DFT results

compound; symmetry; system; functional; remark; calculated band gap [eV]; lab value
Pt8VTa; Cmmm, no. 65; -; hybrid DFT (HSE06); -; 0.00; -
In2Y3RbSe6; P-1, no. 2; -; r2SCAN+rVV10; -; 1.37; -
Tm2Te3; Fddd; -; hybrid DFT (HSE06); 4f levels left out; 1.21; -
AcPr2Rb3Te6; C2/m, no. 12; -; hybrid DFT (HSE06); 4f levels left out; 2.13; -
USrCsBr6; P-31c, no. 163; -; hybrid DFT (HSE06); -; 3.31; -
GaV2ZrN; Cmcm, no. 63; -; r2SCAN+D3(BJ)-ATM; -; 0.00; -
hcp Cu; P6_3/mmc, no. 194; +4.5% biaxial strain in the (0001) plane, other dimensions held; sX-LDA; -; 0.00; unstrained Cu (phase not stated): band gap 0 eV (a metal, no gap)
PbSnPd6Zn4; C2/m, no. 12; -; SOGGA11; -; 0.00; -
HgCd2Te3; P3m1, no. 156; -; hybrid DFT (HSE06); -; 0.84; -
ZnTiS3O12; R3c, no. 161; -; hybrid DFT (HSE06); -; 4.10; -
Co8N; Fm-3m, no. 225; (111) slab, 12.3 Å film; hybrid DFT (HSE06); -; 0.00; -
PaCd3Na4O8; R-3m, no. 166; -; DFT (r2SCAN); -; 0.00; -
GaHgBaLiPo4; I-4, no. 82; -; HSE06+D3; without spin-orbit coupling; 0.16; -
In2Zn3O6; P1, no. 1; -; DD-r2SCANH with spin-orbit coupling; -; 3.23; In2Zn3O6 (lamellar, wurtzite-type ZnO slabs interspersed with InO3 lamella, R-3m): band gap 2.6 eV
Al2SbP; P-4m2; -; hybrid DFT (HSE06); -; 1.24; -
SnBa2CsS4Cl; P2_1/c, no. 14; -; PBE0; -; 4.49; SnBa2CsS4Cl (α, monoclinic): band gap 2.6 eV